formula; functional; ideal work of separation [J/m2]; smallest cross-interface atomic separation [Å]; interface dipole (ID) [eV]
In₆WO₁₂(0001) grown on MoSe₂(0001); r²SCAN+rVV10; 0.391; 3.06; 0.424